DFT results

According to r²SCAN, Mg₂HgCdSe₄ (I4̄2m) has a NLO coefficient d_powder of 19.1 pm/V, a max. d_SHG (all polarizations parallel) of 26.1 pm/V and a Miller δ of 0.168 pm/V. According to HSE, Ba₂Sc₂O₅ (Pbam) has a high-frequency dielectric constant ε∞ of 3.85, a refractive index n of 1.96, a double refraction of 0.019, a sub-bandgap reflectance of 0.105 and an electronic polarisability of 16.4 Å³ per formula unit. According to r²SCAN with spin–orbit coupling, holes in Sr₂ZnAsP (Cmc2₁) has a S (300 K, doping 1e+18 cm⁻³) of 404 uV/K, a S (300 K, doping 1e+19 cm⁻³) of 216 uV/K, a S (300 K, doping 1e+20 cm⁻³) of 86 uV/K and a S (300 K, doping 1e+21 cm⁻³) of 41 uV/K. According to r²SCAN with spin–orbit coupling, nickel monophosphide (Pbca) (remark: The undoped crystal's own electrons and holes change the coefficient by 10 μV/K or more up to 10²¹ per cm³ at 300 K, up to 10²¹ at 600 K and up to 10²¹ at 900 K, and the second set's often at heavier doping and lower temperature too. Those values, of which some even have their sign reversed, hang on the overlap, and on giving electrons and holes the same relaxation time. r2SCAN can close a real gap. HSE06 gives these bands no gap) has a ni(300 K) of 1.4e+21 per cm³, a ni(600 K) of 1.6e+21 per cm³ and a ni(900 K) of 1.9e+21 per cm³. According to r²SCAN+rVV10 with HSE06 band edges, Zn vacancy in Zn2TeSe (P3m1) (site 1a at 0 0 0, in the growth that favours it most) (remark: further charges may be stable) has a formation energy at the VBM for charge state -2 of 2.26 eV. According to DD-RSH-CAM, As on Se's site in AgGa2AsSe2 (I-4m2) (remark: further charges may be stable) has a (-/0) acceptor level above the valence band of 0.91 eV and a (-/0) acceptor level below the conduction band of 0.28 eV. At the r²SCAN level, Ra₂Mn₂OSe₂F₂ (I4/mmm) shows a zz component of the F electric-field-gradient tensor in its principal axis system of 1.02 ×10²¹ V/m² and a η of the EFG at F of 0.00. According to HSE06 with spin–orbit coupling, Al0.25Ga0.75Sb/In0.625Al0.375As0.8125Sb0.1875 on GaSb(001) has a conduction band offset Ec(second layer) − Ec(first layer) of -0.620 eV, a valence band offset Ev(first layer) − Ev(second layer) of 0.451 eV, a calculated band gap Eg of the first layer of 0.880 eV and a calculated band gap Eg of the second layer of 0.711 eV. At the HSE06 fit to orders level, ScV₂O₆ (Cm) (transition: Curie) shows a θCW (HSE06, fit to magnetic configurations) of -5 K. According to r²SCAN+U+rVV10, CoCl₂·4H₂O (P2₁/c) has a hole effective mass along the a axis of 9.0 mₑ and a hole eff. mass (b direction) of 33 mₑ. According to r²SCAN, LiMgHgSb (F-43m) (on the lattice of LiMgHgBi) has a calculated band gap of 0.49 eV. At the r²SCAN level, HfTaCu₂Ge₄ (P4mm) shows a G-modulus of 88.0 GPa, a Young's modulus of 220 GPa, a Poisson's ratio ν of 0.25, a mass density of 10.4 g/cm³, a bulk modulus −V(∂P/∂V) of 145 GPa and a universal anisotropy index A^U of 0.31. According to r²SCAN, CeOsSi₃ (I4mm) has a volume of 17.7 A^3/atom. According to r²SCAN, YScMg (I4mm) has a Drude plasma frequency of 2.81 eV, a vF,rms of 3.35 ×10⁵ m/s, a figure of merit ρ0λ of 22.0 ×10⁻¹⁶ Ω m², a plasma frequency along the direction where it is lowest of 2.57 eV, a highest plasma frequency ωp in any direction of 2.92 eV and a ρ0λ along the best axis of 21.4 ×10⁻¹⁶ Ω m². At the r²SCAN level, a Ni₃Bi gate on ZrO₂ (remark: a learned potential made the glass) shows a metal work function after separation from the dielectric of 3.997 eV and a work of separation with slabs frozen at the interface geometry of 0.377 J/m². According to r²SCAN shifted to the HSE06 gap, Rb₃OsO₅ (Cmcm) has a calculated absorption onset relative to the band gap of 0.13 eV, an absorption threshold for vertical transitions at α = 10 μm⁻¹ of 2.38 eV, an α at 589 nm (direct transitions only) of 0.28 per μm and a limiting efficiency of a 0.5-micrometre-thick solar cell based on the direct absorption spectrum of 14.1 %.